Simulation summary

Within DFT (PBE), Ca1 H6 Li2 Sr1 [P4/mmm, tetragonal] is found to have a unit cell volume (10 atoms) of 103.3 Å³.